SrCaSe2 in P4/nmm, Br on Se's site, site 2c at 0.25 0.25 0.38 by HSE06 (remark: further charges may be stable) → ε(+/0) − Ev 2.95 eV, Ec − ε(+/0) 0.04 eV